DFT results

Cu2CdSiTe3S (space group Pc); PET-MAD-S 1.6+D3(BJ) (machine-learned potential); unit cell volume (Z = 2) 402.2 Å³; volume per atom 25.14 Å³